Se8SiTa16 (P4mm)
functional: r²SCAN+D4
conventional cell volume: 534.2 Å³
number of atoms in the cell: 25

Cd3SeTe4Zn2 (P1)
functional: PBEsol
conventional cell volume: 303.4 Å³
number of formula units Z: 1

CsInSe3Zn (Cmcm)
functional: r²SCAN+rVV10
conventional cell volume: 686.2 Å³
number of formula units Z: 4
volume per atom: 28.59 Å³

AuNaO4Sr2 (P4/mmm)
functional: r2SCAN
conventional cell volume: 118.0 Å³
number of atoms in the cell: 8